Calculated properties

r2SCAN+rVV10 gives trigonal HgSbP (P3m1, no. 156) an energy above hull (E$_{hull}$) of 122 meV per atom, a cohesive energy (E$_{coh}$) of 2.24 eV per atom, a total DOS at the Fermi energy of 0.26 per eV per atom, a bare Sommerfeld coefficient of 1.83 mJ/(mol K²), a crystallographic density D$_x$ of 8.17 g cm⁻³ and an E$_{form}$ (SOC) of 0.126 eV per atom.
r2SCAN+rVV10 predicts that a-C$_{60}$H$_{40}$ (2.391 g/cm3) (remark: a learned potential made the glass; the glass is under strong stress) has a vibrational entropy at 300 K of 0.422 k_B per atom and a ZPE of 237 meV per atom.
r2SCAN+rVV10 gives amorphous 41.8Ta$_2$O$_5$-32.6BaO-25.5SiO$_2$ (mol%) (remark: a learned potential made the glass) a vibrational entropy at 300 K of 2.55 k_B per atom and a ZPE of 73.0 meV per atom.
PBEsol+DMFT gives YCo2GeAs (Fmm2) a Sommerfeld constant of 29.060 mJ/(mol K²).
DFT (r2SCAN) predicts that monoclinic Pd$_8$SrP$_2$ (C2/m, no. 12) has an energy above hull (E$_{hull}$) of 2 meV per atom, a cohesive energy (E$_{coh}$) of 4.37 eV per atom, a total DOS at the Fermi energy of 0.37 per eV per atom, a bare Sommerfeld coefficient of 9.6 mJ/(mol K²) and a crystallographic density D$_x$ of 9.29 g cm⁻³.
DFT-PBEsol gives monoclinic ordered Mg$_{0.75}$Cd$_{0.25}$Se (Cm, no. 8) a coefficient of linear expansion at 300 K averaged over the three principal axes of 3.315 10⁻⁶/K, an average Grüneisen parameter at 300 K of 0.335, a C$_p$ at 300 K of 46.60 J/(mol K) and a S_298.15 of 72.00 J/(mol K).
DFT (r2SCAN) predicts that Co2Se3 (R-3c) has an energy above hull (E$_{hull}$) of 44 meV per atom, a cohesive energy (E$_{coh}$) of 3.70 eV per atom, a total DOS at the Fermi energy of 0.21 per eV per atom, a bare Sommerfeld coefficient of 2.45 mJ/(mol K²) and a crystallographic density D$_x$ of 7.13 g cm⁻³.
DFT (r2SCAN) predicts that trigonal Sn$_2$Ni$_4$Mg$_3$ (P$\bar{3}$m1, no. 164) has an energy above hull (E$_{hull}$) of 65 meV per atom, a cohesive energy (E$_{coh}$) of 3.55 eV per atom, a total DOS at the Fermi energy of 0.42 per eV per atom, a bare Sommerfeld coefficient of 8.91 mJ/(mol K²), a crystallographic density D$_x$ of 6.77 g cm⁻³ and an E$_{form}$ (SOC) of -0.185 eV per atom.